First-principles data

## monoclinic EuTaO₄ (#15)
r2SCAN results
vibrational entropy S_vib at T = 50 K: 9.0 J/(mol K)
vibrational entropy S_vib at T = 100 K: 33.0 J/(mol K)
vibrational entropy S_vib at T = 200 K: 82.8 J/(mol K)
vibrational entropy S_vib at T = 298 K: 124.8 J/(mol K)
vibrational entropy S_vib at T = 600 K: 214.8 J/(mol K)
vibrational entropy S_vib at T = 1000 K: 287.4 J/(mol K)

## triclinic NaPu₂F₈ (#2)
r2SCAN results
distance to the convex hull: 0.0 meV per atom
cohesive energy (E_coh): 5.20 eV per atom
electronic density of states at the Fermi level N(E_F): 0.66 per eV per atom
Sommerfeld parameter γ from the bare DOS at E_F: 17.2 mJ/(mol K²)
density: 7.28 g/cm³
formation energy E_f calculated with spin–orbit coupling (SOC): -3.875 eV per atom

## monoclinic WNi₂Rh₆ (#12)
r2SCAN results
distance to the convex hull: 49 meV per atom
cohesive energy (E_coh): 5.64 eV per atom
electronic density of states at the Fermi level N(E_F): 1.01 per eV per atom
Sommerfeld parameter γ from the bare DOS at E_F: 21.51 mJ/(mol K²)
density: 12.79 g/cm³
formation energy E_f calculated with spin–orbit coupling (SOC): -0.087 eV per atom

## wolframite-type ScTaO₄ (#13)
first-order quasi-harmonic phonons in HSE06 (with r²SCAN's k-mesh correction) results
average linear thermal expansion coefficient at 300 K (HSE06): 4.2 ×10⁻⁶ K⁻¹
HSE06 average coefficient of linear thermal expansion between 300 and 1000 K: 5.5 ×10⁻⁶ K⁻¹
thermodynamic Grüneisen parameter at 300 K calculated with the HSE06 hybrid functional: 0.91
HSE06 thermal pressure coefficient at 300 K: 2.41 MPa/K
Reuss bound on the bulk modulus at 300 K calculated with the HSE06 hybrid functional: 188.6 GPa
isobaric molar heat capacity at 300 K using the HSE06 hybrid functional: 112.2 J/(mol K)

## orthorhombic TaVNiIr (#47)
r2SCAN results
distance to the convex hull: 98 meV per atom
cohesive energy (E_coh): 6.53 eV per atom
electronic density of states at the Fermi level N(E_F): 0.57 per eV per atom
Sommerfeld parameter γ from the bare DOS at E_F: 5.36 mJ/(mol K²)
density: 14.43 g/cm³
formation energy E_f calculated with spin–orbit coupling (SOC): -0.435 eV per atom

## trigonal TiVCAs (#164)
r2SCAN results
distance to the convex hull: 0.0 meV per atom
cohesive energy (E_coh): 5.80 eV per atom
electronic density of states at the Fermi level N(E_F): 0.25 per eV per atom
Sommerfeld parameter γ from the bare DOS at E_F: 2.36 mJ/(mol K²)
density: 6.19 g/cm³

## rutile CoF₂
r²SCAN+U results
vibrational entropy S_vib at T = 50 K: 4.2 J/(mol K)
vibrational entropy S_vib at T = 100 K: 17.7 J/(mol K)
vibrational entropy S_vib at T = 200 K: 47.1 J/(mol K)
vibrational entropy S_vib at T = 298 K: 70.8 J/(mol K)
vibrational entropy S_vib at T = 600 K: 118.8 J/(mol K)
vibrational entropy S_vib at T = 1000 K: 156.0 J/(mol K)
measured: standard entropy 82 J/(mol K) (tetragonal, 298 K)

## cubic TiAgSn (#216)
PBEsol+DMFT results
remark: not the ground state
electronic specific heat coefficient C_el/T: 13.206 mJ/(mol K²)